Calculated properties

Compound & Symmetry & Functional & Remark & Result & experiment \\
\hline
a-MoTaB (atomic ratio Mo:Ta:B = 52:36:12) & - & r2SCAN meta-GGA & a learned potential made the glass & density 12.219 g/cm³; mean coordination 12.447; mean bond length 2.848 Å; formation energy 0.091 eV/atom & - \\
Na2PtO2 & Immm & r2SCAN meta-GGA & - & density 6.71 g/cm³; energy above competing phases -30 meV/atom; cohesive energy 3.95 eV/atom & - \\
LiFeAlH6 & P312 & r2SCAN meta-GGA & - & density 2.30 g/cm³; cohesive energy 2.86 eV/atom & - \\
hexagonal Mo$_2$N & P6$_3$/mmc & r2SCAN meta-GGA & elastically unstable & density 9.48 g/cm³ & Mo2N (cubic, Fm-3m): density = 9.46 g/cm³ (298 K) \\
B1 BeO & - & r2SCAN meta-GGA & - & density 3.50 g/cm³; energy above competing phases 504 meV/atom; cohesive energy 5.79 eV/atom & BeO (P63mc): cohesive energy = 281 kcal/mol, or 6.093 eV per atom; BeO (alpha, hexagonal, P63mc): density = 3 g/cm³ \\
monoclinic HfZrBr$_8$ & C2 & r2SCAN+rVV10 & - & density 4.99 g/cm³; energy above competing phases 44 meV/atom; cohesive energy 3.98 eV/atom & - \\
non-crystalline Al$_{33.5}$Ti$_{5.4}$O$_{61.1}$ & - & r2SCAN+rVV10 & a learned potential made the glass & density 3.34 g/cm³ & - \\
triclinic CaV$_2$O$_4$ & P$\bar{1}$ & r2SCAN+U & - & density 4.04 g/cm³; energy above competing phases 48 meV/atom & - \\